{"formula": "RhLi2H3", "sg": "Immm", "case": "spin-orbit: if heavy", "xc": "r²SCAN with the coupling to phonons", "Sommerfeld coefficient γ (r2SCAN, SOC-corrected where applicable) [mJ/(mol K²)]": 2.53}
{"formula": "CsLi2Sb", "sg": "Pmmn", "xc": "r²SCAN+rVV10", "distance between nearest lithium atoms [angstrom]": 2.79, "nearest-neighbour bond length d(Li–Sb) [angstrom]": 2.80, "nearest-neighbour bond length d(Cs–Li) [angstrom]": 3.63}
{"formula": "KGdP2O7·2H2O", "sg": "P21/c", "xc": "r2SCAN meta-GGA", "mean atomic volume [Å3/atom]": 12.2}
{"formula": "PbFCl-type LaSeF", "sg": "P4/nmm", "xc": "DFT (PBEsol)", "formation energy [eV per atom]": -3.03}